| crystal | symmetry | theory | conventional cell volume (Z = 2) [Å³] |
|---|---|---|---|
| Nb2WGe6 | #21 | HSE | 281.1 |